Compound  Space group  Method  Result
AsLa2O2SbZn2  #99  MACE-MPA-0 (machine-learned potential)  conventional cell volume (8 atoms) 162.1 Å³
BaCu4O6Sr3  #1  DFT (PBEsol)  unit cell volume 259.9 Å³; number of formula units Z 1; volume per atom 18.56 Å³
Ge4S3SnTe2  #107  DFT (PBE)  unit cell volume 504.3 Å³; number of formula units Z 2; volume per atom 25.21 Å³
AuFeSb4  #10  SevenNet-l3i5 (machine-learned potential)  volume of the conventional unit cell (6 atoms) 141.0 Å³